Computed values

CaAgRhF6 in P42nm
functional: DFT (r2SCAN)
max. EO coefficient rij: 6.40 pm/V
maximum electro-optic figure of merit n³r: 31.1 pm/V
largest electro-optic n³r normalised to the permittivity along the field: 5.27 pm/V

CaHfSi₂O₇ in C2
functional: DFT (r2SCAN)
max. EO coefficient rij: 2.87 pm/V
maximum electro-optic figure of merit n³r: 15.4 pm/V
largest electro-optic n³r normalised to the permittivity along the field: 1.09 pm/V